Computed values

- SbF3 in Ama2: diffusion Monte Carlo on cohesion (with LDA's fixed nodes, against r²SCAN) DMC correction to the cohesive energy -0.02 eV atom⁻¹